Calculated properties

Crystal  Symmetry  Theory  Remark  Result
monoclinic O3ZnZr  P2_1  DFT (r2SCAN)  -  unit-cell volume (80 atoms) 938.4 Å³; volume per atom 11.73 Å³
Ba5(BO3)3F  Pnma  PBE+D3  -  unit-cell volume 1166 Å³; number of atoms in the cell 72
MoFeBe  Imma  DFT (r2SCAN)  -  unit-cell volume 138.1 Å³; number of formula units Z 4
hexagonal ordered Si0.5Ge0.5  P6_3/mmc  GFN1-xTB (tight binding)  -  unit-cell volume (4 atoms) 74.31 Å³; volume per atom 18.58 Å³
tetragonal Co2CrNPt  P4/mmm  DFT (r2SCAN)  doubtful  unit-cell volume (Z = 1) 56.78 Å³
rhombohedral Al5In2P3Sb4  R3m  DFT (LDA)  -  unit-cell volume (hexagonal axes) 1101 Å³; number of atoms in the cell 42
rhombohedral Bi2GeSnTe5  R3m  r2SCAN+rVV10  -  unit-cell volume (hexagonal axes) 889.9 Å³; number of formula units Z 3; volume per atom 32.96 Å³
tetragonal Hg4S2SeTe  P-4m2  DFT (r2SCAN)  -  unit-cell volume (8 atoms) 233.2 Å³
rhombohedral K3NaO6Os  R-3c  DFT (r2SCAN)  -  unit-cell volume (hexagonal axes, Z = 6) 1045 Å³
β-HNb  -  PET-OMAD-S (machine-learned potential)  -  unit-cell volume (Z = 4) 81.31 Å³; volume per atom 10.16 Å³
monoclinic Pd2Zn  P2/m  DFT (r2SCAN)  -  unit-cell volume 85.74 Å³; number of formula units Z 2; volume per atom 14.29 Å³
monoclinic KS4SiYb  P2_1  DFT-PBE  -  unit-cell volume (14 atoms) 357.1 Å³
scheelite-type BaO4W  -  DFT (LDA)  -  unit-cell volume 381.7 Å³; number of formula units Z 4
SiO2  P6322  WC  -  unit-cell volume (12 atoms) 181.6 Å³; volume per atom 15.14 Å³
monoclinic Mg5O4Te  C2  HSEsol  -  unit-cell volume (20 atoms) 352.0 Å³
cubic AgInSc2  Fm-3m  HISS  -  unit-cell volume (16 atoms) 342.2 Å³
InAg2Sb  Pmmm  DFT-PBEsol  -  unit-cell volume (Z = 1) 88.99 Å³
LiAs3O8  C2/m  DFT (r2SCAN)  -  unit-cell volume 276.5 Å³; number of atoms in the cell 24
triclinic Au5MoP4  P-1  r2SCAN+rVV10  -  unit-cell volume 1367 Å³; number of formula units Z 8
Mn5Co2  C2/c  DFT (r2SCAN)  -  unit-cell volume (Z = 4) 285.9 Å³
tetragonal Cd3SnTe4  I-42m  hybrid DFT (HSE06)  -  unit-cell volume (Z = 2) 608.5 Å³
hcp Ni  P63/mmc  DFT-PBEsol  -  unit-cell volume 20.80 Å³; number of atoms in the cell 2
trigonal C2Ta3W  P3m1  DFT (r2SCAN)  -  unit-cell volume 80.86 Å³; number of formula units Z 1; volume per atom 13.48 Å³
rhombohedral Co13Fe4Y2  R3m  DFT (r2SCAN)  -  unit-cell volume (hexagonal axes) 734.2 Å³; number of atoms in the cell 57; volume per atom 12.88 Å³
tetragonal MnNa2S4Sn  I-4  DFT (r2SCAN)  -  unit-cell volume (Z = 2) 406.9 Å³; volume per atom 25.43 Å³
trigonal BaMnO2  P3_121  DFT-PBEsol  -  unit-cell volume 198.7 Å³; number of atoms in the cell 12
EuAu2Ge2  I4/mmm  DFT (r2SCAN)  -  unit-cell volume (Z = 2) 208.2 Å³
orthorhombic PtSi  Pnma  DFT (r2SCAN)  -  unit-cell volume 120.6 Å³; number of atoms in the cell 8
tetragonal ordered GaSb0.2As0.8  I-4  DFT (LDA)  -  unit-cell volume 464.8 Å³; number of atoms in the cell 20; volume per atom 23.24 Å³
tetragonal IrSe2  P4_2/mnm  hybrid DFT (HSE06)  -  unit-cell volume (Z = 2) 121.9 Å³; volume per atom 20.32 Å³
tetragonal Ba4InNbO8  P4/nmm  DFT (r2SCAN)  -  unit-cell volume (Z = 2) 464.2 Å³; volume per atom 16.58 Å³
Zn4TaNbN6  Cm  rev-vdW-DF2  -  unit-cell volume 306.7 Å³; number of formula units Z 2; volume per atom 12.78 Å³